We ran HSE06 on monoclinic LiPr2(CN2)2F3 (C2/c) (remark: 4f levels left out) and found that its computed E_g is 4.96 eV.

We ran r2SCAN on tetragonal V4FeRu5 (P4/mmm) and found that its average interband ε₂ between 800 and 2500 nm is 37.

We ran PBEsol on 3R-silver nickel oxide and found that its ΔH_f is -0.62 eV/atom.

We ran HSE06 on Sn2NbPbO6 (P4mm) and found that its computed E_g is 0.00 eV.

We ran r2SCAN on orthorhombic TiMo3B4 (Amm2) and found that its unscreened plasma energy of the conduction electrons is 5.05 eV, its lowest of the three principal unscreened plasma energies is 4.97 eV, its lowest volume plasmon energy E_p is 23.89 eV, its plasmonic figure of merit −ε′/ε″ at 633 nm is 0.00, its solar absorptance of an opaque sample is 40 % and its visible light transmittance of a 10 nm film is 22 %.

When α-gallium mononitride is calculated with r2SCAN, the closest Ga–N contact distance is 1.95 angstrom.

When triclinic Ba6Mg11F34 (P-1) is calculated with r2SCAN, the computed E_g is 7.74 eV.

When monoclinic LiICl6 (C2/m) is calculated with r2SCAN+rVV10, the magnitude of C_Q(I) is 33.0 MHz and the I NQR frequency ν_NQR (highest line) is 9.54 MHz.